Calculated properties

| formula | symmetry | functional | remark | calculated bandgap energy [eV] |
|---|---|---|---|---|
| SeI2Br6 | C2/c | r2SCAN+rVV10 | - | 1.42 |
| pyrochlore Sm2Ru2O7 | - | HSE06 | 4f levels left out | 1.57 |
| CsHg2F5 | Immm | HSE06 | - | 3.25 |
| zircon-type holmium(III) phosphate | - | LDA | 4f levels left out | 6.25 |